First-principles data

CsTlTiBr6 (P3m1) | DFT-PBE | volume of the unit cell 332.5 Å³ | number of formula units Z 1
half-Heusler TiNiSb | MS2 | unit cell volume 203.0 Å³ | number of atoms in the cell 12
In5GaP3As3 (Cm) | DFT-PBEsol | cell volume 620.0 Å³ | number of formula units Z 2
Ag4PdNiSn2 (P-4m2) | DFT-PBEsol | cell volume V 134.2 Å³ | number of formula units Z 1 | volume per atom 16.77 Å³
CaScGa (P4/nmm) | PET-MAD-S 1.6 (machine-learned potential) | unit cell volume (Z = 2) 156.7 Å³
CaPbF6 (R-3) | DFT (LDA) (remark: doubtful: it relaxed to a cell whose proportions differ from the given one's by over 8%) | cell volume (hexagonal axes) 350.3 Å³ | number of atoms in the cell 24
TaAs (P-6m2) | optB88-vdW | unit-cell volume (2 atoms) 35.59 Å³ | volume per atom 17.80 Å³
Fe6AlPN2 (I-42m) | DFT-PBEsol | unit cell volume 195.4 Å³ | number of formula units Z 2
AlPt3 (Pm-3m) | HISS | cell volume V (4 atoms) 57.79 Å³
TaGe2 (Fddd) | PET-OMAD-S (machine-learned potential) | conventional cell volume (24 atoms) 379.5 Å³
PdSnF6 (R-3m) | N12 | unit cell volume (hexagonal axes, 24 atoms) 310.1 Å³
DyCuGa (C2/m) | DFT-r2SCAN | unit cell volume (Z = 4) 223.9 Å³
LaCuZr2O6 (P4/mmm) | r²SCAN+D3(BJ) | conventional cell volume 136.4 Å³ | number of atoms in the cell 10 | volume per atom 13.64 Å³
CrRuGa (P3m1) | DFT-r2SCAN | volume of the conventional unit cell (6 atoms) 82.06 Å³
Sc4Si3 (I-43d) | DFT-r2SCAN | conventional cell volume (Z = 4) 549.2 Å³ | volume per atom 19.61 Å³
SiGe5N8 (Pm) | SCAN | volume of the unit cell 170.3 Å³ | number of formula units Z 1 | volume per atom 12.17 Å³
BaSr2Sc2S6 (I4mm) | PET-MAD-S 1.6 (machine-learned potential) | cell volume 577.6 Å³ | number of atoms in the cell 22
tetragonal InTe | HISS | unit cell volume (16 atoms) 527.0 Å³
Mg2Pt2In (C2/c) | DFT-r2SCAN | conventional cell volume (Z = 4) 370.6 Å³
Ge6Pb2O (P-3m1) | DFT-PBEsol | cell volume 184.5 Å³ | number of atoms in the cell 9
CsScHf2O6 (Amm2) | MACE-MPA-0+D3(BJ) (machine-learned potential) | cell volume (Z = 2) 286.3 Å³
C12H8N2Se4 (P-1) | HSE06+D3(BJ) | conventional cell volume 319.0 Å³ | number of formula units Z 1
Yb2NpO6 (P42/mnm) | r²SCAN+U | unit-cell volume 254.7 Å³ | number of atoms in the cell 18
Pb2Ge3 (R3m) | DFT-HSE06 | unit-cell volume (hexagonal axes, 30 atoms) 898.4 Å³ | volume per atom 29.95 Å³